DFT results

Compound	Symmetry	System	Theory	CBM depth below vacuum [eV]
strontium stannate (SrSnO3)	No. 167	(11-20) surface plane, 5.8 Å film	HSE06 hybrid DFT	3.1
AlCrO6Y2	No. 14	(10-1) surface plane, terminated by 2 O, with O beneath, from the bulk band edges	HSE06 hybrid DFT	1.2